Simulation summary

r²SCAN predicts that AcBiTiO$_{6}$ (space group P$\bar{3}$1c) has an O NQCC (absolute value) of 4.54 MHz and a frequency of the uppermost O NQR line of 1.34 MHz. r²SCAN predicts that the (101) surface of WNiB2 (space group Cmcm) has a specific surface energy of 2.31 J/m². r²SCAN predicts that EuGe3 (space group P63/mmc) has a Fermi-level DOS projected onto Eu 5d orbitals (per eV per Eu atom) of 0.28, a Fermi-level DOS projected onto Eu 4f orbitals (per eV per Eu atom) of 0.43, a Fermi-level DOS projected onto Ge 4s orbitals (per eV per Ge atom) of 0.058 and a Fermi-level DOS projected onto Ge 4p orbitals (per eV per Ge atom) of 0.28. r²SCAN predicts that V$_{6}$NiPt (space group Pm$\bar{3}$) has a cell volume per atom of 13.2 Å³ per atom. r²SCAN predicts that full-Heusler ScCo$_{2}$Ge (elements: metals) has a ΔE for the lowest-energy site swap of two unlike atoms of 2.50 eV. DD-RSH-CAM predicts that GaAl$_{4}$P$_{5}$ (space group I$\bar{4}$) has a calculated VBM–CBM gap of 2.35 eV. PBEsol predicts that CaCuGeH (space group P4/nmm) has a lowest zone-centre optic mode frequency (negative when imaginary) of 59.67 cm-1, a basal-plane resistivity due to electron-phonon scattering at 300 K of 27.11 μΩ-cm, a c-axis ρ$_{e}$-ph at 300 K of 222.7 μΩ-cm, an electron-phonon coupling strength λ of 0.830 and a mean free path l$_{e}$ of conduction electrons at 300 K of 3.634 nm. r2SCAN+rVV10 gives amorphous lanthanum hafnium aluminum oxide (La$_{0.66}$Hf$_{0.29}$Al$_{0.05}$O$_{1.645}$) (remark: a learned potential made the glass) a mass density (ρ) of 6.898 g/cc, a Young's modulus E of 86.814 GPa, an average cation coordination number of 6.346, a mean bond length ⟨d⟩ of 2.351 Å and an E$_{form}$ of -3.704 eV/atom. SevenNet-0 (machine-learned potential) predicts that Mg$_{2}$CdHgTe$_{4}$ (space group I$\bar{4}$) has a cell volume per atom of 35.6 Å³ per atom. r²SCAN predicts that Sr$_{2}$Zn$_{3}$Al (space group P$\bar{6}$m2) has a distance between the nearest zinc and aluminum atoms of 2.62 Å, a shortest Zn–Zn bond length of 2.62 Å and a distance between the nearest strontium and zinc atoms of 3.38 Å. r²SCAN gives La$_{2}$Ir$_{9}$Al$_{16}$ (space group Immm) an interband contribution to ε$_{2}$ at 0.5 eV of 47, an interband contribution to ε$_{2}$ at 0.75 eV of 29, an interband contribution to ε$_{2}$ at 1 eV of 29, an interband contribution to ε$_{2}$ at 1.25 eV of 25, an interband contribution to ε$_{2}$ at 1.5 eV of 20 and an interband contribution to ε$_{2}$ at 2 eV of 16. r²SCAN predicts that InAlAs$_{2}$(110) contacted by AuGa$_{2}$ has an interfacial energy of 0.679 J/m². r²SCAN predicts that MgZn$_{4}$O$_{5}$ (space group I$\bar{4}$) has a lowest zone-centre optic mode frequency (negative when imaginary) of 135.4 cm-1, a mean clamped-ion dielectric constant of 3.952 and a directionally averaged long-wavelength refractive index of 1.988. HISS gives Ti2Cu3 (space group I4/mmm) (-1% biaxial strain in the (001) plane) (remark: doubtful: the cells may be in different spin or electronic states, so their differences needn't come from the stated change) a total magnetic moment per atom of 0.35 Bohr magnetons per atom. r2SCAN+rVV10 gives P63/mmc Dy(10-10) on P4/nmm LaCuOS(001) a minimum distance across the interface d$_{min}$ of 2.59 Å and an interface dipole Δ of -0.49 eV. r2SCAN with HSE06 band edges gives AlGaN$_{2}$(0001) contacted by Re (remark: this method failed its lab check) a Schottky barrier Φ$_{n}$ of 1.91 eV and a Schottky barrier Φ$_{p}$ of 2.28 eV.